Simulation summary

Crystal; Symmetry; Theory; Unit cell volume (12 atoms) [Å³]
BaAgBiSe3; P21/m, monoclinic; DFT-r2SCAN; 351.4